crystal	space group	theory	unit cell volume [Å³]	number of formula units Z	volume per atom [Å³]
δ-Er2S3	P21/m	RPBE	723.9	6	24.13